Simulation summary

* YFe11Ge in P4/nmm: DFT-r2SCAN total spin moment 28.89 μB/formula unit
* HfZr₂Si₂ in P4/mbm: DFT-r2SCAN total magnetic moment 0.00 μB/formula unit
* MgAu₉ in P2/m: DFT-r2SCAN total spin moment 0.00 μB per formula unit
* InAlTe₃ in Cc: DFT-r2SCAN total magnetic moment 0.00 μB/formula unit
* potassium yttrium double sulfate (KY(SO₄)₂) in R32: DFT-HSE06 magnetic moment per formula unit 0.00 μB
* YC in I-42d: r²SCAN+rVV10 magnetic moment 0.00 μB/formula unit
* LiCeCu₂P₂ in P-3m1: PBEsol+SOC magnetic moment 0.70 μB per formula unit
* NiSnSb in Pmn2₁: DFT-r2SCAN magnetic moment 0.00 μB per formula unit
* LaSc2N3 in C2/m: DFT-r2SCAN net moment 0.00 μB/formula unit
* CuNi₂P₂O₈ in P2₁/c: DFT-r2SCAN net magnetisation per formula unit 3.00 μB
* Mg₂ZnBN₃ in R3m: r²SCAN+rVV10 net magnetic moment 0.00 μB per formula unit
* TaMnNiRh in I-4m2: AM05 magnetic moment 0.00 μB/formula unit